Calculated properties

Crystal & Symmetry & Theory & Result \\
\hline
Ga2SbCl & P-6m2 & rev-vdW-DF2 & unit-cell volume (Z = 2) 227.3 Å³; volume per atom 28.42 Å³ \\
Pd2GeSi & P4/mmm & PET-OMat-S (machine-learned potential) & unit-cell volume 61.51 Å³; number of formula units Z 1 \\
AgBO2 & C2/c & HSE06+D3 & unit-cell volume (16 atoms) 196.4 Å³ \\
wurtzite SiC & - & EDIP (force field) & unit-cell volume (4 atoms) 41.51 Å³ \\
CaNiCu4 & P-6m2 & DFT (r2SCAN) & unit-cell volume 86.02 Å³; number of atoms in the cell 6 \\
Ti6AlGaC & F-43m & SevenNet-l3i5 (machine-learned potential) & unit-cell volume (36 atoms) 560.8 Å³ \\
Sr3EuRhO6 & R-3c & DFT (r2SCAN) & unit-cell volume (hexagonal axes, Z = 6) 952.4 Å³; volume per atom 14.43 Å³ \\
Sm3BiO7 & Amm2 & DFT (r2SCAN) & unit-cell volume 639.3 Å³; number of formula units Z 4 \\
Ho4RhIn & F-43m & DFT (r2SCAN) & unit-cell volume (96 atoms) 2478 Å³ \\
MnZn3Se4 & P-42m & DFT (r2SCAN) & unit-cell volume (Z = 1) 186.9 Å³; volume per atom 23.36 Å³ \\
GaAuPdSn & P3m1 & SevenNet-l3i5 (machine-learned potential) & unit-cell volume 81.43 Å³; number of atoms in the cell 4; volume per atom 20.36 Å³ \\
CrIr8 & I4/mmm & DFT (r2SCAN) & unit-cell volume 252.2 Å³; number of atoms in the cell 18; volume per atom 14.01 Å³ \\
Ba4In2Te3Se5 & P1 & PET-OMAD-S (machine-learned potential) & unit-cell volume 461.0 Å³; number of formula units Z 1 \\
Cs2LiRhBr6 & P-3m1 & r2SCAN+rVV10 & unit-cell volume (10 atoms) 301.9 Å³; volume per atom 30.19 Å³ \\
beta-Sr2SiO4 & P21/c & r2SCAN+rVV10 & unit-cell volume 386.1 Å³; number of formula units Z 4; volume per atom 13.79 Å³ \\
Sc5AlN6 & C2/m & DFT-PBEsol & unit-cell volume (24 atoms) 257.0 Å³ \\
YCd4O(BO3)3 & Cm & vdW-DF3-opt2 & unit-cell volume 429.8 Å³; number of atoms in the cell 36; volume per atom 11.94 Å³ \\
BaAu2SnSb & I-4m2 & PET-OMAD-S (machine-learned potential) & unit-cell volume (Z = 2) 259.4 Å³ \\
In2NP & R3m & MACE-MPA-0 (machine-learned potential) & unit-cell volume (hexagonal axes) 247.7 Å³; number of formula units Z 3; volume per atom 20.64 Å³ \\
Ca2MgZn4ON4 & P21/m & DFT (r2SCAN) & unit-cell volume 285.6 Å³; number of formula units Z 2 \\
ZnTiO3 & R32 & hybrid DFT (HSE06) & unit-cell volume (hexagonal axes) 312.3 Å³; number of atoms in the cell 30 \\
TiSiGe2 & P-4m2 & PET-MAD-S 1.6 (machine-learned potential) & unit-cell volume (Z = 1) 92.86 Å³ \\
Hg5CdS6 & C2 & hybrid DFT (HSE06) & unit-cell volume (24 atoms) 625.9 Å³ \\
LiGe2N3 & Cmc21 & HSE06+D3 & unit-cell volume (Z = 4) 256.8 Å³; volume per atom 10.70 Å³ \\